Calculated properties

Cu6CaGe2(021) surface (space group Cmcm)
functional: r2SCAN meta-GGA
work function φ: 3.92 eV

NiCo5Fe6(10-10) surface (space group P-3m1), film thickness 10.3 Å
functional: DFT (PBEsol)
work function φ: 4.40 eV

AlW2Ta3(110) surface (space group P4/mmm)
functional: r2SCAN meta-GGA
work function φ: 4.91 eV

Cr2V3(105) surface (space group I4/mmm)
functional: r2SCAN meta-GGA
work function φ: 4.58 eV

Re3W(102) surface (space group P4_2/mmc)
functional: r2SCAN meta-GGA
work function φ: 4.70 eV

TlSc4Se3 (space group Cmmm), (201) surface
functional: r2SCAN meta-GGA
work function φ: 3.53 eV

Pm2LaSi4(001) surface (space group Immm)
functional: r2SCAN meta-GGA
work function φ: 2.44 eV

Rh2Sc3Y2(100) surface (space group C2/m), Sc termination above YRh
functional: r2SCAN meta-GGA
work function φ: 3.15 eV